[PBEsol] Nb3W2Mo (Amm2): lowest optical phonon at the zone centre (negative if imaginary) = 150.4 cm⁻¹, electron-phonon coupling constant λ = 0.276, electrons' mean free path at 300 K = 14.77 nm